First-principles data

DFT-r2SCAN gives La₄Si₂O₇S₃ in I4₁/amd (T = 300 K) a third- to second-order force ratio F3/F2 in percent at classical thermal displacements of 14, a percentage contribution of four-phonon processes to the scattering of heat-carrying phonons of 23 and a percent of lattice heat conduction due to interband phonon tunneling of 25. DFT-r2SCAN gives Ni₇Ca₃C₂ in R3̄m a zz component of the C electric-field-gradient tensor in its principal axis system of 0.37 ×10²¹ V/m² and an EFG asymmetry (C) of 0.00. DFT-r2SCAN predicts that InCd₄Ag₇Ge₄S₁₆ in P1 has a compression modulus of 53 GPa. PET-OMAD-S (machine-learned potential) gives Hg₂ZnMgS₄ in I4̄2m a lowest ω_opt(Γ) (< 0 if imaginary) of 33.03 cm^-1. DFT-r2SCAN gives ordered Ba₀.₅Sr₀.₅Al in Amm2 a smallest aluminum–aluminum separation d_min of 2.65 angstrom, a minimum strontium–aluminum bond distance d_min of 3.46 angstrom and a minimum barium–aluminum bond distance d_min of 3.56 angstrom. DFT-r2SCAN predicts that Zn₂Rh₃Si in Cmmm has an average atomic basin volume of rhodium from Bader analysis of 15.8 Å3, an average atomic basin volume of zinc from Bader analysis of 10.3 Å3 and an average atomic basin volume of silicon from Bader analysis of 9.7 Å3. r2SCAN+rVV10 with HSE06 band edges predicts that Pbca HfO2(010) on Fm-3m Cs2TeCl6(100) has a ΔEv (HfO₂ relative to Cs₂TeCl₆) of 0.05 eV and a ΔEc (HfO₂ relative to Cs₂TeCl₆) of 2.87 eV. r2SCAN with HSE06 band edges gives a Hᵢ center in BeZn₂O₃ in Imm2 (at the allowed chemical potentials that minimize its formation energy) a defect formation energy of the +1 charge state for EF at the valence band edge of -1.34 eV, a defect formation energy of the 0 charge state for EF at the valence band edge of 2.17 eV and a defect formation energy of the -1 charge state for EF at the valence band edge of 5.90 eV. DFT-r2SCAN gives CuNi₄ in I4/m an ε″ (interband, 0.5 eV) of 105, an ε″ (interband, 0.75 eV) of 74, an ε″ (interband, 1 eV) of 42, an ε″ (interband, 1.25 eV) of 35, an ε″ (interband, 1.5 eV) of 27 and an ε″ (interband, 2 eV) of 19. r2SCAN+rVV10 predicts that MnSbSe₄ in P2/m has a compression modulus of 36 GPa. DFT-PBEsol predicts that SnTiCo₂O₆ in R3 has a theoretical electronic band gap of 0.0 eV. DFT (LDA) gives Al₃InPAs₃ in Pmm2 (at 4 gigapascals) a V/N of 22 Å^3/atom.